DFT results

Formula; Symmetry; Method; Bulk modulus B [GPa]
Ba2SrZr2TiO9; P-3m1, no. 164; SevenNet-0 (machine-learned potential); 156
TlPb6BiNiSi6O21; R32, no. 155; r²SCAN; 48
V2Cr2C3; R-3m, no. 166; r²SCAN; 222
Rb2KPuO5; Immm; r²SCAN; 45
BaAg2Cl6; Immm, no. 71; r²SCAN+rVV10; 40
RbNaNb2Se4; P-3m1, no. 164; r²SCAN+rVV10; 68
CaAs2; P21/m; MACE-MPA-0 (machine-learned potential); 48
AgAu7Ga2; I4/mmm, no. 139; r²SCAN; 121
Cs2K2ZnP2; R-3m; SevenNet-0 (machine-learned potential); 13
Mo5N8; P2/m, no. 10; r²SCAN; 294
SrRuSn4; I4/mcm; r²SCAN; 52
Mg30FeGeO32; P4/mmm, no. 123; r²SCAN+U; 165